DFT results

| formula | space group | functional | result |
|---|---|---|---|
| orthorhombic ReRh2 | Immm | PBEsol | cell volume 82.51 Å³; number of atoms in the cell 6 |
| C16 Zr2Fe | - | PBEsol | cell volume (Z = 4) 215.5 Å³; volume per atom 17.96 Å³ |
| CaTa3O8 | Cm | MACE-MPA-0 (machine-learned potential) | cell volume (24 atoms) 354.9 Å³ |
| tetragonal K2CoP2O7 | P-421m | PBE+U | cell volume 369.8 Å³; number of formula units Z 2 |